{"formula": "Hf3VMoC5", "sg": "Cm", "xc": "r²SCAN", "average Hf-site bond length (6 nearest neighbors) [Å]": 2.259}